Calculations on V3N2 (space group Pmn21) (double counting: fixed, bands: r2scan, kelvin: 600) with r2SCAN+DMFT at 600 K with a fixed double counting yield a magnetic ions' share of the states at the poorer edge of the gap by DMFT, taken as 0 if there is no gap or a wide band sets it of 0.00 % and an electronic heat capacity coefficient by DMFT of 10.55 mJ/(mol K²).
Calculations on AuI2 (space group C2/m) with r2SCAN+rVV10 yield an energy above hull of 24 meV/atom, a cohesive energy of 2.26 eV/atom, a states at Fermi level of 0.58 per eV per atom, an unenhanced Sommerfeld coefficient of 4.11 mJ/(mol K²), a density of 7.20 g/cm³ and a formation energy with spin-orbit coupling of 0.000 eV/atom.
Calculations on Rh2SiSb (space group P21/m) with r²SCAN yield an energy above hull of 73 meV/atom, a cohesive energy of 5.18 eV/atom, a states at Fermi level of 0.17 per eV per atom, an unenhanced Sommerfeld coefficient of 1.64 mJ/(mol K²), a density of 9.01 g/cm³ and a formation energy with spin-orbit coupling of -0.647 eV/atom.
Calculations on MgTiAuZn (space group F-43m) with PBEsol+DMFT yield an electronic heat capacity coefficient γ of 6.484 mJ/(mol K²).
With r²SCAN, we obtain for Ba3Au2Ga4 (space group C2/m) an energy above hull of 52 meV/atom, a cohesive energy of 3.33 eV/atom, a states at Fermi level of 0.54 per eV per atom, an unenhanced Sommerfeld coefficient of 11.34 mJ/(mol K²), a density of 6.98 g/cm³ and a formation energy with spin-orbit coupling of -0.640 eV/atom.
Calculations on Ca2ScVO6 (space group P21/c) with r²SCAN yield an isochoric heat capacity (50 K) of 22 J/(mol K), an isochoric heat capacity (100 K) of 76 J/(mol K), an isochoric heat capacity (200 K) of 156 J/(mol K), an isochoric heat capacity (298 K) of 196 J/(mol K), an isochoric heat capacity (600 K) of 233 J/(mol K) and an isochoric heat capacity (1000 K) of 243 J/(mol K).
Calculations on Y2Pd5Pt (space group Pbam) with r²SCAN yield an energy above hull of 2 meV/atom, a cohesive energy of 5.22 eV/atom, a states at Fermi level of 0.47 per eV per atom, an unenhanced Sommerfeld coefficient of 8.88 mJ/(mol K²), a density of 10.93 g/cm³ and a formation energy with spin-orbit coupling of -0.902 eV/atom.
With PBEsol+DMFT, we obtain for Ta3Fe (space group P4/mmm) an electronic heat capacity coefficient γ of 9.080 mJ/(mol K²).
Calculations on Ti6Ga2C (space group P-62m) with r²SCAN yield an energy above hull of 79 meV/atom, a cohesive energy of 5.09 eV/atom, a states at Fermi level of 0.54 per eV per atom, an unenhanced Sommerfeld coefficient of 11.34 mJ/(mol K²) and a density of 5.48 g/cm³.
Calculations on EuYCl4 (space group C2/c) with r2SCAN+rVV10 yield an energy above hull of 52 meV/atom, a cohesive energy of 4.59 eV/atom, a states at Fermi level of 0.07 per eV per atom, an unenhanced Sommerfeld coefficient of 0.96 mJ/(mol K²) and a density of 4.28 g/cm³.
With r²SCAN, we obtain for Ca3Ni6IrB2 (space group R-3m) an energy above hull of 0.0 meV/atom, a cohesive energy of 4.85 eV/atom, a states at Fermi level of 0.54 per eV per atom, an unenhanced Sommerfeld coefficient of 15.2 mJ/(mol K²), a density of 7.04 g/cm³ and a formation energy with spin-orbit coupling of -0.379 eV/atom.
Calculations on ZrNb3Al2C2 (space group P3m1) with r²SCAN yield an energy above hull of 40 meV/atom, a cohesive energy of 6.55 eV/atom, a states at Fermi level of 0.40 per eV per atom, an unenhanced Sommerfeld coefficient of 7.52 mJ/(mol K²) and a density of 6.13 g/cm³.
Calculations on CuAu2AlTe4 (space group I-42m) with r2SCAN+rVV10 yield an energy above hull of 88 meV/atom, a cohesive energy of 3.34 eV/atom, a states at Fermi level of 0.54 per eV per atom, an unenhanced Sommerfeld coefficient of 10.24 mJ/(mol K²), a density of 7.33 g/cm³ and a formation energy with spin-orbit coupling of -0.147 eV/atom.
Calculations on Mg2Pt2In (space group P4/mbm) with r²SCAN yield an energy above hull of 73 meV/atom, a cohesive energy of 4.14 eV/atom, a states at Fermi level of 0.24 per eV per atom, an unenhanced Sommerfeld coefficient of 2.85 mJ/(mol K²), a density of 10.48 g/cm³ and a formation energy with spin-orbit coupling of -0.672 eV/atom.
Calculations on CaPd2GaSi (space group P4/nmm) with r²SCAN yield an energy above hull of 4 meV/atom, a cohesive energy of 4.35 eV/atom, a states at Fermi level of 0.53 per eV per atom, an unenhanced Sommerfeld coefficient of 6.25 mJ/(mol K²) and a density of 6.45 g/cm³.
Calculations on the (110) surface of Sc4FeZn3 (space group P4/mmm) (6.8 Å film) with PBEsol+DMFT yield an electronic heat capacity coefficient γ of 20.240 mJ/(mol K²).
With PET-OMAD-S (machine-learned potential), we obtain for RuIr3Ga4 (space group Im-3m) a mean linear thermal expansion coefficient at 300 K of 10.51 10⁻⁶/K, a mean Grüneisen parameter at 300 K of 2.380, a heat capacity at constant pressure at 300 K of 193.68 J/(mol K) and an entropy at 298.15 K of 274.32 J/(mol K).
With r²SCAN, we obtain for Cr5Ir (space group P4/mmm) an energy above hull of 100 meV/atom, a cohesive energy of 4.08 eV/atom, a states at Fermi level of 0.75 per eV per atom, an unenhanced Sommerfeld coefficient of 10.56 mJ/(mol K²), a density of 9.51 g/cm³ and a formation energy with spin-orbit coupling of 0.016 eV/atom.
Calculations on a (1 0 0)-oriented TaFeSi surface (space group Pnma) (film thickness 9.2 Å) with PBEsol+DMFT (remark: doubtful: the result may owe much to the strain of another method's geometry) yield an electronic heat capacity coefficient γ of 12.438 mJ/(mol K²).
Calculations on SrCu10In (space group Pmmm) with r²SCAN yield an energy above hull of 95 meV/atom, a cohesive energy of 3.60 eV/atom, a states at Fermi level of 0.34 per eV per atom, an unenhanced Sommerfeld coefficient of 9.5 mJ/(mol K²) and a density of 7.88 g/cm³.
With PBEsol+DMFT, we obtain for a (1 1 0)-oriented V3AsN surface (space group Cmcm) (film thickness 5.9 Å) an electronic heat capacity coefficient γ of 17.555 mJ/(mol K²).
With PBEsol+DMFT, we obtain for MgYRh2Si2 (space group C2/m) an electronic heat capacity coefficient γ of 6.324 mJ/(mol K²).
Calculations on CaMgPdAg (space group F-43m) with r²SCAN yield an energy above hull of 101 meV/atom, a cohesive energy of 3.10 eV/atom, a states at Fermi level of 0.38 per eV per atom, an unenhanced Sommerfeld coefficient of 3.56 mJ/(mol K²) and a density of 5.76 g/cm³.
Calculations on strontium carbide (SrC2) (space group R-3m) with r2SCAN, harmonic yield a ratio of the lowest phonon gap's upper edge to its lower (1 if there is no gap) by r2SCAN of 5.43, a zero-point energy by r2SCAN of 71.6 meV per atom and a vibrational entropy at 298 K by r2SCAN of 82.2 J/(mol K).
Calculations on ZnCrN2 (space group I-42d) with r²SCAN yield an energy above hull of 56 meV/atom, a cohesive energy of 4.05 eV/atom, a states at Fermi level of 0.10 per eV per atom, an unenhanced Sommerfeld coefficient of 0.96 mJ/(mol K²) and a density of 5.39 g/cm³.
Calculations on Ba2Ga3Al4Sn (space group P-4m2) with r²SCAN yield an energy above hull of 37 meV/atom, a cohesive energy of 3.42 eV/atom, a states at Fermi level of 0.23 per eV per atom, an unenhanced Sommerfeld coefficient of 5.3 mJ/(mol K²), a density of 4.96 g/cm³ and a formation energy with spin-orbit coupling of -0.396 eV/atom.
With r²SCAN, we obtain for CaMg2In8 (space group C2/m) an energy above hull of 43 meV/atom, a cohesive energy of 2.43 eV/atom, a states at Fermi level of 0.39 per eV per atom, an unenhanced Sommerfeld coefficient of 10.0 mJ/(mol K²) and a density of 6.09 g/cm³.
Calculations on LaPdAl2 (space group Cmcm) with r²SCAN yield an energy above hull of 24 meV/atom, a cohesive energy of 4.57 eV/atom, a states at Fermi level of 0.75 per eV per atom, an unenhanced Sommerfeld coefficient of 7.12 mJ/(mol K²) and a density of 5.67 g/cm³.
Calculations on AgMnO2 (space group C2/m) with r2SCAN+U yield a vibrational entropy (50 K) of 9.2 J/(mol K), a vibrational entropy (100 K) of 27.6 J/(mol K), a vibrational entropy (200 K) of 62.8 J/(mol K), a vibrational entropy (298 K) of 92.0 J/(mol K), a vibrational entropy (600 K) of 153.6 J/(mol K) and a vibrational entropy (1000 K) of 202.4 J/(mol K).
With r²SCAN, we obtain for Sc5Al2Bi2 (space group Cmce) an energy above hull of 0.0 meV/atom, a cohesive energy of 4.17 eV/atom, a states at Fermi level of 0.57 per eV per atom, an unenhanced Sommerfeld coefficient of 12.06 mJ/(mol K²), a density of 5.44 g/cm³ and a formation energy with spin-orbit coupling of -0.611 eV/atom.
With r²SCAN, we obtain for La3Ag2In9 (space group Immm) an energy above hull of 15 meV/atom, a cohesive energy of 3.29 eV/atom, a states at Fermi level of 0.47 per eV per atom, an unenhanced Sommerfeld coefficient of 15.5 mJ/(mol K²) and a density of 7.67 g/cm³.
Calculations on ω-iron (Fe) with PBEsol+DMFT yield an electronic heat capacity coefficient γ of 25.78 mJ/(mol K²). Measurements on Fe (α, Im-3m) find a Sommerfeld coefficient of 4.9 mJ/(mol K²).